Computed values

[HSE06] tetragonal Tl2TeAt4 (space group I4/mmm): theoretical VBM–CBM gap = 1.4 eV
[r2SCAN] monoclinic GaSi3N5 (space group P21): crystallographic density D_x = 3.82 g/cm³, formation energy with respect to competing phases = 89 meV atom⁻¹, cohesive energy = 5.59 eV atom⁻¹
[r2SCAN] rhombohedral ordered Mg0.75Zn0.25Cu2 (space group R3m): Cu 3d partial density of states at the Fermi level per eV per Cu atom = 0.099, Zn 3d partial density of states at the Fermi level per eV per Zn atom = 0.005
[r2SCAN+rVV10] tetragonal ordered Mg0.4Cd0.2Zn0.4Te (space group I-4m2): E_above_hull = 15 meV atom⁻¹, cohesive energy = 2.80 eV atom⁻¹, crystallographic density D_x = 4.91 g/cm³, formation energy with SOC = -0.705 eV atom⁻¹
[r2SCAN] trigonal AlSiO3 (space group P-31m), temp. 300 K: phonon thermal conductivity = 61 W/(m·K), k_L (no isotope scattering) = 61 W/(m·K), κ_L at 100 nm grain size = 26 W/(m·K), lattice thermal diffusivity α_L = 26 mm²/s, isochoric volumetric heat capacity = 2.37 MJ/(m³ K), anharmonic phonon linewidth as a percentage of phonon frequency (weighted by heat capacity) = 0.54
[r2SCAN+U] BiNiO3 (space group P-1), at 600 K: 50% thermal conductivity accumulation frequency = 42 cm^-1, 90% thermal conductivity accumulation frequency = 198 cm^-1
[r2SCAN with HSE06 band edges] ordered Hf0.5Zr0.5O2 (space group Cmmm), Zr vacancy, growth conditions most conducive to defect formation: formation energy in the +1 charge state with the Fermi level at the valence band maximum = 6.90 eV, formation energy in the 0 charge state with the Fermi level at the valence band maximum = 7.78 eV, formation energy in the -1 charge state with the Fermi level at the valence band maximum = 9.00 eV, formation energy in the -4 charge state with the Fermi level at the valence band maximum = 13.07 eV
[r2SCAN+rVV10] β-diarsenic tritelluride (space group R-3m): layer exfoliation energy = 22.4 meV/Å^2, exfoliation energy E_exf (dispersion term omitted) = 6.54 meV/Å^2